DFT results

crystal & system & functional & result \\
\hline
perovskite LaScO$_3$ & XPS O 1s signal, reference: IrO2, in space group 136 & r²SCAN & core-level-to-VBM binding energy difference 527.36 eV; shift in binding energy -2.64 eV; initial-state CLS -4.02 eV; core-hole screening contribution to the binding energy shift 1.39 eV \\
WC-type TaAs & - & r2SCAN+rVV10 & width of the photon-energy interval showing hyperbolic behaviour 0.00 eV; C* 4; L* value 76; redness (a*) 0.00; b* value 4; plasma energy (minimum over polarisation directions) 1.68 eV \\